First-principles data

HSE run on Sn3Ag2Se4 (C2/m), (0 0 1)-oriented surface, Ag termination above Se, from the bulk band edges finished: surface electron affinity = 4.58 eV
HSE run on CdPb2S3 (Imm2), (1 0 0)-oriented surface, thickness t = 8.4 Å finished: surface electron affinity = 3.24 eV
r²SCAN run on Aurivillius-phase Nb2Bi2BaO9, (1 0 2)-oriented surface, NbO3 termination above Bi, from the bulk band edges finished: surface electron affinity = 2.74 eV
DFT-LDA run on K2HgGeSe4 (I-42m), (100) surface, 15.9 Å film finished: surface electron affinity = 4.16 eV
HSEsol run on In4GaP3As2 (Imm2), (100) surface, 6.2 Å film finished: surface electron affinity = 4.47 eV
HSE run on Ga5As2Sb3 (I-4m2), (1 0 0)-oriented surface, thickness t = 6.3 Å finished: surface electron affinity = 4.49 eV
HISS+SOC run on CsGaCl3 (P-1), (010) surface, 19.9 Å film finished: surface electron affinity = 1.38 eV
r²SCAN run on MgCd2Se3 (P-3m1), (10-10) surface, 10.3 Å film finished: surface electron affinity = 4.44 eV
DFT-LDA run on YAlO3, (010) film, about 11 Å thick (on the ordered crystal's own axes), with Se for the outermost O finished: electron affinity = 4.73 eV
r²SCAN+rVV10 run on Sr2Ca2SbAsO (I4mm), (100) surface, ending in Sr2Ca2SbAsO over Sr2Ca2SbAsO, from the bulk band edges finished: surface electron affinity = 2.42 eV
optB88-vdW run on InMnCsCl6 (P312), (11-20)-oriented surface, thickness t = 6.5 Å finished: surface electron affinity = 4.13 eV
vdW-DF2 run on Zn5STe4 (Imm2), (100) surface, 6.3 Å film finished: surface electron affinity = 4.04 eV